[HSE06 hybrid DFT] Mg2B2O5 in P-1: computed Eg = 7.1 eV
[r2SCAN meta-GGA] Sr5Cu12HgSi6Se24 in C2: computed Eg = 0.0 eV
[HSE06 hybrid DFT] ZrVS3Se in Pm, +1.5% uniaxial strain along [010] (remark: doubtful): computed Eg = 0.3 eV
[HSE06 hybrid DFT] BeS in P4₂/mnm, #136: computed Eg = 4.3 eV [experiment: BeS (F-43m): band gap 5.5 eV]
[r2SCAN+D4] V₃SbTe₂ in Cmcm, #63: computed Eg = 0.0 eV
[HSE06 hybrid DFT] (H3O)SO3Cl in Pnma: computed Eg = 6.4 eV
[HSE06 hybrid DFT] C₈H₁₈N₈O₄S₂ in P2₁/c, #14: computed Eg = 4.4 eV
[HSEsol] fcc Ir in Fm-3m, +1.6% biaxial strain in the (111) plane: computed Eg = 0.0 eV [experiment: unstrained Ir (fcc, Fm-3m): band gap 0 eV (a metal, no gap)]